{"compound": "CuMgH₃", "space_group": "Ama2, orthorhombic", "method": "r²SCAN", "volume of the unit cell (20 atoms) [Å³]": 191.6}
{"compound": "SnTa₂Mg", "space_group": "P4/mmm, tetragonal", "method": "PBEsol", "cell volume [Å³]": 73.98, "number of atoms in the cell": 4}
{"compound": "DyLi₃P₂", "space_group": "P-3m1, trigonal", "method": "r²SCAN", "volume of the unit cell (6 atoms) [Å³]": 96.18}
{"compound": "Mg3PoSe2", "space_group": "Cc", "method": "r2SCAN+rVV10", "volume of the unit cell [Å³]": 698.2, "number of formula units Z": 4}
{"compound": "MgCd2ZnSe4", "space_group": "R3m", "method": "PBEsol", "unit-cell volume (hexagonal axes, 24 atoms) [Å³]": 629.8}
{"compound": "indium beta-alumina (Al₁₁InO₁₇)", "method": "r²SCAN", "cell volume (58 atoms) [Å³]": 620.0}
{"compound": "In₆N₅As", "space_group": "P31m, trigonal", "method": "r²SCAN", "volume of the unit cell [Å³]": 207.6, "number of atoms in the cell": 12}
{"compound": "Ga₂Cu₄Ba", "space_group": "I4/mcm, tetragonal", "method": "r²SCAN", "unit-cell volume [Å³]": 477.7, "number of atoms in the cell": 28, "volume per atom [Å³]": 17.06}
{"compound": "Hg₃Cd₂S₂Te₃", "space_group": "R3m, rhombohedral", "method": "r²SCAN", "unit-cell volume (hexagonal axes) [Å³]": 939.2, "number of formula units Z": 3}
{"compound": "PtPd5As", "space_group": "P4/mmm", "method": "PET-MAD-S 1.6 (machine-learned potential)", "cell volume V (7 atoms) [Å³]": 109.6}
{"compound": "Sr6RhRu2O12", "space_group": "C2/m", "method": "r²SCAN", "unit-cell volume [Å³]": 575.8, "number of formula units Z": 2}
{"compound": "Ta₂Ag₃Cs₆SbTe₈Se₄", "space_group": "Fddd, orthorhombic", "method": "r2SCAN+rVV10", "unit cell volume [Å³]": 7338, "number of atoms in the cell": 192, "volume per atom [Å³]": 38.22}
{"compound": "hexagonal OsB₂", "method": "PBEsol", "cell volume [Å³]": 53.94, "number of formula units Z": 2}
{"compound": "USc₂K₂Se₆", "space_group": "C2/m, monoclinic", "method": "r2SCAN+rVV10", "volume of the unit cell [Å³]": 637.1, "number of atoms in the cell": 22}
{"compound": "AuAsO₂", "space_group": "P2₁/m, monoclinic", "method": "PBEsol", "unit cell volume (8 atoms) [Å³]": 115.8}
{"compound": "WC2", "space_group": "R-3m", "method": "r²SCAN", "cell volume (hexagonal axes) [Å³]": 76.95, "number of formula units Z": 3}
{"compound": "RuCoSrO₅", "space_group": "P2₁/c, monoclinic", "method": "r2SCAN+U", "volume of the conventional unit cell [Å³]": 398.7, "number of atoms in the cell": 32}
{"compound": "Al₄GaBP₆", "space_group": "Cm, monoclinic", "method": "GFN1-xTB (tight binding)", "volume of the conventional unit cell [Å³]": 478.6, "number of atoms in the cell": 24}
{"compound": "CaSi₂", "space_group": "I4/mmm, tetragonal", "method": "r²SCAN", "cell volume [Å³]": 144.1, "number of atoms in the cell": 6}
{"compound": "GaCuPdIr", "space_group": "F-43m, cubic", "method": "HSEsol+SOC", "unit cell volume [Å³]": 210.4, "number of atoms in the cell": 16}
{"compound": "Na2BaSn", "space_group": "Pmmn", "method": "r²SCAN", "unit cell volume [Å³]": 288.4, "number of atoms in the cell": 8}
{"compound": "LuGe", "space_group": "Cmcm", "method": "MS-PBEl", "volume of the conventional unit cell (Z = 4) [Å³]": 166.8}
{"compound": "C3H20N4O10", "space_group": "Fmm2", "method": "r2SCAN+rVV10", "unit cell volume (148 atoms) [Å³]": 1145}
{"compound": "Pt₂RhNi₃", "space_group": "P4/mmm, tetragonal", "method": "r²SCAN", "conventional cell volume (6 atoms) [Å³]": 77.46, "volume per atom [Å³]": 12.91}
{"compound": "rocksalt HfN", "method": "PBE", "unit cell volume [Å³]": 93.23, "number of formula units Z": 4}
{"compound": "In2V2O7", "space_group": "C2/m", "method": "r2SCAN+U", "unit cell volume [Å³]": 293.5, "number of formula units Z": 2, "volume per atom [Å³]": 13.34}
{"compound": "PrRh2Si2", "space_group": "I4/mmm", "method": "r²SCAN", "unit-cell volume [Å³]": 171.8, "number of atoms in the cell": 10}
{"compound": "InYLaGe", "space_group": "Amm2, orthorhombic", "method": "PBEsol", "unit-cell volume [Å³]": 214.4, "number of formula units Z": 2, "volume per atom [Å³]": 26.81}
{"compound": "B8 MgTe", "method": "TM", "unit cell volume [Å³]": 102.4, "number of atoms in the cell": 4}
{"compound": "SiSnO₄", "space_group": "Cmmm, orthorhombic", "method": "PBE", "unit cell volume [Å³]": 122.7, "number of atoms in the cell": 12}
{"compound": "AuFeSr₂P₂", "space_group": "P-6m2, hexagonal", "method": "PET-OMat-S (machine-learned potential)", "remark": "not the ground state", "volume of the unit cell (Z = 1) [Å³]": 135.9, "volume per atom [Å³]": 22.64}
{"compound": "CoFeMn", "space_group": "I4mm, tetragonal", "method": "MEAM (force field)", "unit cell volume (6 atoms) [Å³]": 69.67}